DFT results

LaPt5/GaAs(110) contact
functional: DFT (r2SCAN)
energy per unit interface area: 0.50 J/m2